## HfPtS2Se2 (Pm)
PET-MAD-S 1.6+D3(BJ) (machine-learned potential) results
volume of the unit cell (Z = 1): 131.3 Å³
volume per atom: 21.88 Å³

## ZrSiO4 (F-43m)
MACE-MPA-0+D3(BJ) (machine-learned potential) results
volume of the unit cell: 575.6 Å³
number of formula units Z: 4